Simulation summary

Formula, Space group, Method, Result
TiTcO4, I41md, r²SCAN+U, G 102 GPa; Young's modulus E 268 GPa
tetragonal Ir3LaP, "I4mm, no. 107", r2SCAN, G 79.0 GPa; Young's modulus E 210 GPa; Poisson's ratio 0.33; calculated density 14.2 g cm⁻³; B 207 GPa; universal anisotropy index A^U 0.17
tetragonal AlGaMgO4, "P4122, no. 91", r2SCAN, G 117 GPa; Young's modulus E 294 GPa
BaCa4Cu2N4, P4/ncc, r2SCAN, G 33.1 GPa; Young's modulus E 85.8 GPa; Poisson's ratio 0.30; calculated density 3.80 g cm⁻³; B 69.4 GPa; universal anisotropy index A^U 0.43
hexagonal Pt2CaSi, "P6222, no. 180", r2SCAN, G 37.3 GPa; Young's modulus E 102 GPa
orthorhombic IrSc3B7, "Cmcm, no. 63", r2SCAN, G 185 GPa; Young's modulus E 428 GPa; Poisson's ratio 0.16; calculated density 5.97 g cm⁻³; B 207 GPa; universal anisotropy index A^U 0.03
trigonal BaZnBe2B2O6F2, "P-3, no. 147", r2SCAN, G 65.8 GPa; Young's modulus E 164 GPa; Poisson's ratio 0.25; calculated density 4.44 g cm⁻³; B 90.0 GPa; universal anisotropy index A^U 2.1
rhombohedral VTa2Se4S2, "R3m, no. 160", r²SCAN+rVV10, G 27.8 GPa; Young's modulus E 70.0 GPa; Poisson's ratio 0.26; calculated density 7.02 g cm⁻³; B 38.6 GPa; universal anisotropy index A^U 5.2
orthorhombic GaPdCa, "Pnma, no. 62", r2SCAN, G 15.2 GPa; Young's modulus E 42.6 GPa; Poisson's ratio 0.40; calculated density 5.96 g cm⁻³; B 67.4 GPa; universal anisotropy index A^U 4.7
trigonal Tl2SiTeO6, "P-31c, no. 163", r²SCAN+rVV10, G 31 GPa; Young's modulus E 76 GPa
monoclinic AgSbAsO6, "C2/c, no. 15", r2SCAN, G 50.3 GPa; Young's modulus E 132 GPa; Poisson's ratio 0.31; calculated density 6.18 g cm⁻³; B 98.2 GPa; universal anisotropy index A^U 1.6
monoclinic SnPd4Ti, "C2/m, no. 12", r2SCAN, G 40.1 GPa; Young's modulus E 111 GPa; Poisson's ratio 0.39; calculated density 10.4 g cm⁻³; B 162 GPa; universal anisotropy index A^U 2.4